Formula, Space group, Theory, Formation enthalpy [eV per atom], observed
InSb2S4Cl, C2/m, DFT-LDA, -0.55, -
Sc3Ni2Cu3, P-62m, r²SCAN, -0.29, -
BaMg3O4, Cmmm, vdW-DF-cx, -2.54, -
MgMnSbO6, P-31c, r2SCAN+U, -1.85, -
RbTlTe5, Cm, r2SCAN+rVV10, -0.39, -
Cu3Sn, R-3m, r²SCAN, 0.09, Cu3Sn (ε): formation enthalpy -30 kJ/mol
C30H16CuN6O2, P-1, r2SCAN+rVV10, 0.06, -
BaInSnH, P3m1, HSE, -0.53, -
LiScCuAl, F-43m, r²SCAN, -0.39, -
Ba2AgIrO6, Fm-3m, r²SCAN, -1.66, -
TiV2C2, Immm, PET-OMAD-S (machine-learned potential), -0.72, -
Ca2VO3, P-3m1, HSE, -2.81, -